When rhombohedral CaZn3O4 [R3m] (-3.6% uniaxial strain along [11-20], other dimensions held) is calculated with SevenNet-l3i5 (machine-learned potential), the ΔE vs. the undeformed cell is 4.967 meV per atom and the uniaxial stress (tension positive) is -0.588 GPa.
We ran MEAM (force field) on L12 PdCu3 [Pm-3m] (+0.8% biaxial strain in the (001) plane) and found that its ΔE vs. the undeformed cell is 0.613 meV per atom and its average in-plane normal stress (+ tensile, − compressive) is 1.002 GPa.
When rhombohedral ordered Hg0.5Zn0.5S [R3m] (+3% biaxial strain in the (0001) plane, other dimensions held) is calculated with PBE+D3(BJ), the ΔE vs. the undeformed cell is 15.09 meV per atom and the average in-plane normal stress (+ tensile, − compressive) is 3.665 GPa.
When tetragonal B2NP [P-4m2] (+1.5% uniaxial strain along [001]) is calculated with GFN1-xTB (tight binding), the ΔE vs. the undeformed cell is 2.435 meV per atom and the uniaxial stress (tension positive) is 5.899 GPa.
We ran DFT-PBE on cubic Na2Te [Fm-3m] (-1% uniaxial strain along [001]) and found that its ΔE vs. the undeformed cell is 0.391 meV per atom and its uniaxial stress (tension positive) is -0.270 GPa.
When cubic C [Fd-3m] (+1.6% biaxial strain in the (001) plane) is calculated with GFN1-xTB (tight binding), the ΔE vs. the undeformed cell is 10.36 meV per atom and the average in-plane normal stress (+ tensile, − compressive) is 18.24 GPa.
When ScAlO3 perovskite [Pnma] (+1.5% biaxial strain in the (010) plane) is calculated with DFT-PBEsol, the ΔE vs. the undeformed cell is 5.027 meV per atom and the average in-plane normal stress (+ tensile, − compressive) is 5.964 GPa.
When trigonal SrAlSiH [P3m1] (-2.25% biaxial strain in the (0001) plane, other dimensions held) is calculated with DFT-PBE, the ΔE vs. the undeformed cell is 11.70 meV per atom and the average in-plane normal stress (+ tensile, − compressive) is -4.559 GPa.
When zinc-blende GaAs (-2% biaxial strain in the (001) plane) is calculated with Tersoff (force field), the ΔE vs. the undeformed cell is 7.963 meV per atom and the average in-plane normal stress (+ tensile, − compressive) is -2.906 GPa.
We ran DFT-PBE on cubic K2S [Fm-3m] (+3% uniaxial strain along [111], other dimensions held) and found that its ΔE vs. the undeformed cell is 2.800 meV per atom and its uniaxial stress (tension positive) is 0.789 GPa.
When LiF [Fm-3m] (+1% biaxial strain in the (111) plane, other dimensions held) is calculated with PBEsol+D3(BJ), the ΔE vs. the undeformed cell is 0.827 meV per atom and the average in-plane normal stress (+ tensile, − compressive) is 1.950 GPa.
We ran bond-order (force field) on zinc-blende CdSe [F-43m] (-1% biaxial strain in the (001) plane) and found that its ΔE vs. the undeformed cell is 1.267 meV per atom and its average in-plane normal stress (+ tensile, − compressive) is -0.713 GPa.